According to HSE06 hybrid DFT, NaTlAu2Te2 in P-3m1 has a theoretical band gap with spin-orbit coupling of 0.00 eV.
At the r2SCAN meta-GGA level, La2RuIr3 in P63/mmc shows an interband ε2 (0.5 eV) of 34, an interband ε2 (0.75 eV) of 60, an interband ε2 (1 eV) of 67, an interband ε2 (1.25 eV) of 51, an interband ε2 (1.5 eV) of 40 and an interband ε2 (2 eV) of 31.
At the r²SCAN+rVV10 level, BaSrRhIn in R3m shows an energy above hull of 91 meV/atom, a cohesive energy of 3.52 eV/atom and a density of 4.82 g/cm³.
At the r2SCAN meta-GGA level, Y2Sc2Sn2O in I4/mmm shows an elastic constant (C11) of 151 GPa, an elastic constant (C12) of 68.3 GPa, an elastic constant (C13) of 55.0 GPa, an elastic constant (C33) of 125 GPa, an elastic constant (C44) of 39.7 GPa and an elastic constant (C66) of 85.2 GPa.